DFT results

At the r²SCAN level, tetragonal YSc4Ag5 in P4/mmm shows a unscreened plasma energy of free electrons of 4.66 eV, a least unscreened plasma energy over polarisations of 3.67 eV, a lowest plasmon of 11.11 eV, a plasmonic quality −ε1/ε2 at 633 nm of 0.35, a sunlight absorbed by an opaque piece of 41 % and a daylight through a 10 nm film of 51 %.

According to r²SCAN, monoclinic Y6GeSi2S3 in C2/m has a unscreened plasma energy of free electrons of 2.46 eV, a least unscreened plasma energy over polarisations of 2.10 eV, a lowest plasmon of 16.13 eV, a sunlight absorbed by an opaque piece of 60 %, a daylight through a 10 nm film of 43 % and a width of hyperbolic range of 0.00 eV.

At the r²SCAN level, tetragonal NbRu3Al2 in P4/mmm shows a unscreened plasma energy of free electrons of 4.88 eV, a least unscreened plasma energy over polarisations of 4.65 eV, a lowest plasmon of 23.37 eV, a sunlight absorbed by an opaque piece of 48 %, a daylight through a 10 nm film of 17 % and a width of hyperbolic range of 0.00 eV.

According to r2SCAN+rVV10, tetragonal Ba2PtSbN in P4/mmm has a unscreened plasma energy of free electrons of 4.31 eV, a least unscreened plasma energy over polarisations of 0.80 eV, a lowest plasmon of 10.37 eV, an interband onset of 0.84 eV and a sunlight absorbed by an opaque piece of 55 %.

According to r²SCAN, hexagonal LaOs2 in P6_3/mmc has a unscreened plasma energy of free electrons of 3.76 eV, a least unscreened plasma energy over polarisations of 3.30 eV, a lowest plasmon of 14.40 eV, a plasmonic quality −ε1/ε2 at 633 nm of 0.15, a sunlight absorbed by an opaque piece of 36 % and a daylight through a 10 nm film of 15 %.

According to r²SCAN, hexagonal BaPd2Cu3 in P6/mmm has a unscreened plasma energy of free electrons of 4.79 eV, a plasmonic quality −ε1/ε2 at 633 nm of 0.22, a sunlight absorbed by an opaque piece of 44 %, a daylight through a 10 nm film of 33 %, a width of hyperbolic range of 0.00 eV and a mean interband ε2 from 800 to 2500 nm of 19.

According to r²SCAN, hexagonal NiCu15 in P-6m2 has a unscreened plasma energy of free electrons of 6.57 eV, a least unscreened plasma energy over polarisations of 6.05 eV, a plasmonic quality −ε1/ε2 at 633 nm of 0.87, a sunlight absorbed by an opaque piece of 24 %, a daylight through a 10 nm film of 30 % and a width of hyperbolic range of 0.00 eV.

At the r²SCAN level, tetragonal CaRhGeSi2 in I4mm shows a unscreened plasma energy of free electrons of 4.33 eV, a least unscreened plasma energy over polarisations of 4.25 eV, a lowest plasmon of 16.86 eV, a plasmonic quality −ε1/ε2 at 633 nm of 0.50, a sunlight absorbed by an opaque piece of 39 % and a daylight through a 10 nm film of 34 %.

At the r²SCAN level, orthorhombic YCuZn4 in Pmma shows a unscreened plasma energy of free electrons of 4.67 eV, a least unscreened plasma energy over polarisations of 3.44 eV, a lowest plasmon of 13.19 eV, a plasmonic quality −ε1/ε2 at 633 nm of 0.11, a sunlight absorbed by an opaque piece of 37 % and a daylight through a 10 nm film of 21 %.

According to r²SCAN, ZrCr5P3 in P21/m has a unscreened plasma energy of free electrons of 1.46 eV, a least unscreened plasma energy over polarisations of 0.83 eV, a lowest plasmon of 21.15 eV, a sunlight absorbed by an opaque piece of 44 %, a daylight through a 10 nm film of 20 % and a width of hyperbolic range of 0.00 eV.

According to r²SCAN, Au5Sn6 in C2/m has a unscreened plasma energy of free electrons of 4.79 eV, a least unscreened plasma energy over polarisations of 4.40 eV, a lowest plasmon of 10.57 eV, a plasmonic quality −ε1/ε2 at 633 nm of 0.97, a sunlight absorbed by an opaque piece of 22 % and a daylight through a 10 nm film of 18 %.

According to r²SCAN, rhombohedral Y2Ni3Ge in R-3m has a unscreened plasma energy of free electrons of 4.35 eV, a least unscreened plasma energy over polarisations of 3.78 eV, a lowest plasmon of 15.69 eV, a plasmonic quality −ε1/ε2 at 633 nm of 0.37, a sunlight absorbed by an opaque piece of 39 % and a daylight through a 10 nm film of 33 %.

At the r²SCAN level, tetragonal NiPdSn4 in P4/mmm shows a unscreened plasma energy of free electrons of 6.21 eV, a least unscreened plasma energy over polarisations of 6.14 eV, a lowest plasmon of 14.28 eV, a plasmonic quality −ε1/ε2 at 633 nm of 0.34, a sunlight absorbed by an opaque piece of 35 % and a daylight through a 10 nm film of 16 %.

At the r²SCAN level, hexagonal Sc6MgTe2 in P-62m shows a unscreened plasma energy of free electrons of 2.23 eV, a least unscreened plasma energy over polarisations of 1.49 eV, a lowest plasmon of 14.71 eV, a plasmonic quality −ε1/ε2 at 633 nm of 0.12, a sunlight absorbed by an opaque piece of 50 % and a daylight through a 10 nm film of 37 %.

At the r²SCAN level, orthorhombic Zr2Zn3Ga3 in Pmmm shows a unscreened plasma energy of free electrons of 5.25 eV, a least unscreened plasma energy over polarisations of 4.77 eV, a lowest plasmon of 14.98 eV, a sunlight absorbed by an opaque piece of 47 %, a daylight through a 10 nm film of 18 % and a width of hyperbolic range of 0.00 eV.

According to r²SCAN, tetragonal ScAgBi2 in P4/mmm has a unscreened plasma energy of free electrons of 6.61 eV, a least unscreened plasma energy over polarisations of 5.49 eV, a lowest plasmon of 12.61 eV, a plasmonic quality −ε1/ε2 at 633 nm of 0.46, a sunlight absorbed by an opaque piece of 32 % and a daylight through a 10 nm film of 27 %.

At the r²SCAN level, trigonal HfZrZn2Ga2 in P-3m1 shows a unscreened plasma energy of free electrons of 4.10 eV, a least unscreened plasma energy over polarisations of 3.16 eV, a lowest plasmon of 16.15 eV, a sunlight absorbed by an opaque piece of 48 %, a daylight through a 10 nm film of 26 % and a width of hyperbolic range of 0.00 eV.

At the r²SCAN level, tetragonal SrZn2AlSn in I4mm shows a unscreened plasma energy of free electrons of 4.55 eV, a least unscreened plasma energy over polarisations of 3.35 eV, a lowest plasmon of 12.26 eV, a sunlight absorbed by an opaque piece of 43 %, a daylight through a 10 nm film of 19 % and a width of hyperbolic range of 0.00 eV.

According to r²SCAN, Sr2Pd4Sn3Sb in P-4m2 has a unscreened plasma energy of free electrons of 4.48 eV, a least unscreened plasma energy over polarisations of 2.61 eV, a lowest plasmon of 11.59 eV, a plasmonic quality −ε1/ε2 at 633 nm of 0.97, a sunlight absorbed by an opaque piece of 35 % and a daylight through a 10 nm film of 46 %.

According to r²SCAN, Mn2PtAl in I-4m2 has a unscreened plasma energy of free electrons of 2.03 eV, a lowest plasmon of 17.43 eV, a sunlight absorbed by an opaque piece of 45 %, a daylight through a 10 nm film of 18 % and a mean interband ε2 from 800 to 2500 nm of 31.

At the r²SCAN level, orthorhombic YIrH3 in Cmcm shows a unscreened plasma energy of free electrons of 4.40 eV, a least unscreened plasma energy over polarisations of 0.71 eV, a lowest plasmon of 2.51 eV, a width of clear window above plasmon of 0.00 eV and a sunlight absorbed by an opaque piece of 53 %.

At the r2SCAN+rVV10 level, monoclinic Y6Sb2PTe3 in C2/m shows a unscreened plasma energy of free electrons of 2.61 eV, a least unscreened plasma energy over polarisations of 2.23 eV, a lowest plasmon of 1.42 eV, a width of clear window above plasmon of 0.00 eV, a sunlight absorbed by an opaque piece of 61 % and a daylight through a 10 nm film of 53 %.

According to r²SCAN, orthorhombic Am2Pd2Zn in Immm has a unscreened plasma energy of free electrons of 3.98 eV, a least unscreened plasma energy over polarisations of 3.22 eV, a lowest plasmon of 9.88 eV, a plasmonic quality −ε1/ε2 at 633 nm of 0.21, a sunlight absorbed by an opaque piece of 42 % and a daylight through a 10 nm film of 31 %.

At the r²SCAN level, orthorhombic ScPt2 in Pnma shows a unscreened plasma energy of free electrons of 3.60 eV, a least unscreened plasma energy over polarisations of 3.41 eV, a lowest plasmon of 11.94 eV, a sunlight absorbed by an opaque piece of 44 %, a daylight through a 10 nm film of 22 % and a width of hyperbolic range of 0.00 eV.

At the r²SCAN level, hexagonal YFe6Sn6 in P6/mmm shows a unscreened plasma energy of free electrons of 2.31 eV, a least unscreened plasma energy over polarisations of 2.15 eV, a lowest plasmon of 15.60 eV, a sunlight absorbed by an opaque piece of 46 %, a daylight through a 10 nm film of 21 % and a width of hyperbolic range of 0.00 eV.

According to r²SCAN, rhombohedral Sc8Si3Te4S in R-3m has a unscreened plasma energy of free electrons of 3.09 eV, a least unscreened plasma energy over polarisations of 2.45 eV, a lowest plasmon of 16.62 eV, a sunlight absorbed by an opaque piece of 59 %, a daylight through a 10 nm film of 39 % and a width of hyperbolic range of 0.02 eV.

At the r²SCAN level, tetragonal Ca2RuIrSi2 in P-4m2 shows a unscreened plasma energy of free electrons of 2.75 eV, a least unscreened plasma energy over polarisations of 2.01 eV, a lowest plasmon of 0.66 eV, a width of clear window above plasmon of 0.02 eV, a sunlight absorbed by an opaque piece of 53 % and a daylight through a 10 nm film of 34 %.

At the r²SCAN level, hexagonal Lu2CTe in P6_3/mmc shows a unscreened plasma energy of free electrons of 2.08 eV, a least unscreened plasma energy over polarisations of 1.40 eV, a lowest plasmon of 0.66 eV, a width of clear window above plasmon of 0.00 eV, a sunlight absorbed by an opaque piece of 65 % and a daylight through a 10 nm film of 39 %.

At the r²SCAN level, tetragonal BaPd2AsP in I4/mmm shows a unscreened plasma energy of free electrons of 4.32 eV, a least unscreened plasma energy over polarisations of 2.56 eV, a lowest plasmon of 12.75 eV, a sunlight absorbed by an opaque piece of 49 %, a daylight through a 10 nm film of 43 % and a width of hyperbolic range of 0.00 eV.

At the r²SCAN level, YMgRh4Al2 in P4/mmm shows a unscreened plasma energy of free electrons of 4.05 eV, a least unscreened plasma energy over polarisations of 3.93 eV, a lowest plasmon of 16.28 eV, a plasmonic quality −ε1/ε2 at 633 nm of 0.07, a sunlight absorbed by an opaque piece of 45 % and a daylight through a 10 nm film of 28 %.

According to r²SCAN, tetragonal Y2Ga2Al in P4/mbm has a unscreened plasma energy of free electrons of 3.59 eV, a lowest plasmon of 14.03 eV, a sunlight absorbed by an opaque piece of 45 %, a daylight through a 10 nm film of 24 %, a width of hyperbolic range of 0.00 eV and a mean interband ε2 from 800 to 2500 nm of 30.

At the r²SCAN level, orthorhombic Mg5Pt2Bi2 in Cmce shows a unscreened plasma energy of free electrons of 3.24 eV, a least unscreened plasma energy over polarisations of 3.08 eV, a lowest plasmon of 12.43 eV, a plasmonic quality −ε1/ε2 at 633 nm of 0.27, a sunlight absorbed by an opaque piece of 33 % and a daylight through a 10 nm film of 16 %.